First-principles data

[DFT-r2SCAN] NbO (Pm-3m): occupied O p-band center = -6.96 eV